{"formula": "K2Be3Mn2F12", "sg": "P213", "xc": "r²SCAN+U", "total magnetic moment per atom [μ_B/atom]": 0.00}
{"formula": "In₂Ba₃O₅Cl₂", "sg": "I4/mmm", "case": "conduction electrons", "xc": "HSE06 + SOC", "(S²σ/τ)_max at room temperature [×10¹⁰ W/(m K² s)]": 2.7, "(S²σ/τ)_max at T = 600 K [×10¹⁰ W/(m K² s)]": 7.5, "(S²σ/τ)_max at T = 900 K [×10¹⁰ W/(m K² s)]": 12}
{"formula": "CaCo3O6", "sg": "Cmcm", "xc": "r²SCAN", "bulk modulus K [GPa]": 133}
{"formula": "C₁₂H₂₂Br₂MgN₁₀O₆", "sg": "P-1", "xc": "r²SCAN+rVV10", "number of 2p electrons per carbon atom in filled states": 2.7, "occupied C 2p band center relative to the valence band maximum [eV]": -5.42, "number of 2p electrons per oxygen atom in filled states": 5.1, "occupied O 2p band center relative to the valence band maximum [eV]": -3.89, "number of 2p electrons per nitrogen atom in filled states": 3.4, "occupied N 2p band center relative to the valence band maximum [eV]": -4.34}
{"formula": "EuTa2O6", "sg": "P4/mmm", "xc": "HSE06", "calculated smallest valence-to-conduction band separation at the same k-point [eV]": 0.59}
{"formula": "Ti5Co", "sg": "Cmmm", "xc": "r²SCAN", "lowest q = 0 optical phonon frequency ν_opt (minus sign if imaginary) [1/cm]": 69.49}
{"formula": "Fe5Sn", "sg": "C2/m", "xc": "r²SCAN", "maximum atomic magnetic moment μ_max [Bohr magnetons]": 2.81, "magnetisation μ0M [T]": 1.92, "magnitude of the spin polarization at the Fermi level [%]": 28, "ferromagnetic stabilization energy relative to the lowest competing magnetic order [meV per magnetic atom]": 118}
{"formula": "Ba2BiMnSe5", "sg": "Cmc21", "xc": "r²SCAN+rVV10", "density of states at the Fermi level with spin-orbit coupling [per eV per atom]": 0.36}
{"formula": "InKCl₃", "sg": "R3", "xc": "r²SCAN", "lowest q = 0 optical phonon frequency ν_opt (minus sign if imaginary) [1/cm]": 50.97, "average high-frequency dielectric constant": 3.119, "n_avg (long-wavelength limit, mean over directions)": 1.766}
{"formula": "Pd₄W", "sg": "I4/m", "xc": "PBEsol", "remark": "without LO-TO splitting", "maximum zone-center phonon frequency (no LO-TO splitting) [1/cm]": 226}
{"formula": "AuTa₃", "sg": "P4/nmm", "case": "NM calculation", "xc": "r²SCAN", "mass density [g/cm3]": 17.31, "cohesive energy (E_coh) [eV per atom]": 6.87, "DOS at the Fermi level [per eV per atom]": 0.746}
{"formula": "rhombohedral CaC₆", "xc": "r²SCAN", "ΔSC [meV]": 2.1, "spread in the pairing gap Δ [%]": 62, "London length λL [nm]": 44, "superconducting coherence length [nm]": 47, "γ (with electron-phonon mass enhancement) [mJ/(K² mol of formula units)]": 6.1, "spin-summed Fermi-level DOS [per eV per atom]": 0.20}